Al3Ru4Mo (space group I4/mmm)
functional: r²SCAN
unit cell volume: 218.2 Å³
number of formula units Z: 2

Bi4K5 (space group C2/m)
functional: r2SCAN+rVV10
cell volume: 745.0 Å³
number of atoms in the cell: 18
volume per atom: 41.39 Å³

In2AuHf3 (space group P4/mmm)
functional: r²SCAN
unit cell volume (Z = 1): 123.3 Å³
volume per atom: 20.55 Å³

Mg5Se4Te (space group I4/mmm)
functional: MACE-MPA-0 (machine-learned potential)
volume of the conventional unit cell (20 atoms): 441.0 Å³

manganese ditelluride (space group R-3m)
functional: r²SCAN
volume of the unit cell (hexagonal axes): 252.5 Å³
number of atoms in the cell: 9

GeSi4 (space group I41/amd)
functional: LDA
unit cell volume: 404.4 Å³
number of formula units Z: 4
volume per atom: 20.22 Å³

TiWO4 (space group Cmmm)
functional: GGA-PBEsol
cell volume V: 129.2 Å³
number of formula units Z: 2

CoAlH6 (space group R-3)
functional: r²SCAN
volume of the unit cell (hexagonal axes): 163.9 Å³
number of atoms in the cell: 24